First-principles data

formula; symmetry; theory; remark; maximum on-site magnetic moment [μ_B]; net magnetization [T]; lowest energy among non-FM spin configurations, referenced to FM [meV per magnetic atom]
Mn3(SeO3)4; P-1; r2SCAN+U+rVV10; the magnetic order is undecided; 4.17; 0.57; 0.0
Na₂Cu(SO₄)₂·6H₂O; P2₁/c, monoclinic; r2SCAN+U+rVV10; the magnetic order is undecided; 0.78; 0.04; 0.0